{"formula": "zirconium aluminum carbide Zr2Al3C4", "sg": "P6_3/mmc", "xc": "r²SCAN", "small-sphere absorption in water over the 400–700 nm range [μm²/μm³]": 13, "small-sphere absorption in water over the 700–1350 nm range [μm²/μm³]": 11}
{"formula": "potassium cadmium phosphide KCdP", "sg": "P6_3/mmc", "xc": "vdW-DF", "lowest Γ-point phonon frequency excluding acoustic modes (imaginary reported as negative) [cm⁻¹]": 50.15}
{"formula": "francium thallium indium chloride Fr2TlInCl6", "sg": "Fm-3m", "xc": "r2SCAN+rVV10", "DOS effective mass md* of the conduction band [mₑ]": 0.98, "NC (300 K) [cm⁻³]": 2.4e+19, "energy separation to the next conduction band [eV]": 2.69, "hole effective mass [mₑ]": 0.73, "DOS effective mass m*_DOS (holes) [mₑ]": 2.4, "Nv at room temperature [cm⁻³]": 9.4e+19}
{"formula": "orthorhombic PtSi(011)/trigonal SrMg2N2(10-11) junction", "xc": "r2SCAN+rVV10", "closest atomic contact across the interface [Å]": 1.65, "interface dipole Δ [eV]": 3.52}
{"formula": "strontium copper tantalum oxide Sr3CuTa2O9", "sg": "C2/m", "xc": "r²SCAN", "enthalpy of formation [eV per atom]": -3.0}
{"formula": "In2Si2O7", "sg": "C2/m", "xc": "r²SCAN", "electric field gradient Vzz at In [×10²¹ V/m²]": 8.86, "In quadrupolar asymmetry parameter ηQ": 0.26, "absolute value of the nuclear quadrupole coupling constant of indium [MHz]": 165, "position of the highest-frequency peak in the indium NQR spectrum [MHz]": 27.4, "electric field gradient Vzz at Si [×10²¹ V/m²]": 1.88, "Si quadrupolar asymmetry parameter ηQ": 0.47}
{"formula": "Cr2Co5Ir", "sg": "Amm2", "xc": "r²SCAN", "net magnetic moment μ [μB/atom]": 0.3}
{"formula": "cesium strontium bromide CsSrBr3", "sg": "Pnma", "xc": "r2SCAN with spin–orbit coupling", "Eg (r2SCAN+SOC) [eV]": 5.25}
{"formula": "zirconium zinc carbide Zr2ZnC", "sg": "R-3m", "xc": "r²SCAN", "CIELAB lightness L*": 69, "a*": 9, "b* coordinate in CIELAB colour space": -8, "C* value in CIELAB color space": 12}
{"formula": "Ca3Ga2Ge3O12 garnet", "xc": "HSE", "calculated min. direct gap [eV]": 5.12, "calculated SOC-corrected band gap [eV]": 5.12}
{"formula": "cesium telluride Cs2Te5", "sg": "Cmcm", "xc": "r2SCAN+rVV10", "C11 [GPa]": 26.9, "C12 [GPa]": 5.9, "C13 [GPa]": 17.7, "C22 [GPa]": 33.4, "C23 [GPa]": 6.2, "C33 [GPa]": 38.4}
{"formula": "AlB3P3As", "sg": "Pm", "xc": "r²SCAN", "enthalpy of formation [eV per atom]": -0.2}
{"formula": "cubic AlP(110) grown on tetragonal CuGaS2(101), lattice match 2", "xc": "r2SCAN+rVV10 with HSE06 band edges", "barrier height for holes going from AlP to CuGaS2 [eV]": -0.401, "barrier height for electrons going from CuGaS2 to AlP [eV]": -0.320}
{"formula": "scandium selenide Sc3Se4", "sg": "Cmmm", "xc": "r²SCAN", "interband contribution to ε2 at 3 eV": 8.2, "interband contribution to ε2 at 5 eV": 8.2}
{"formula": "Ag3Co(CN)6", "sg": "P-31m", "xc": "r²SCAN", "atomic volume [Å3/atom]": 18}
{"formula": "Sc-Ti-Co compound ScTiCo2", "sg": "Fm-3m", "xc": "r²SCAN", "remark": "doubtful: it includes the strain energy of another functional's geometry", "enthalpy of formation [eV per atom]": -0.4}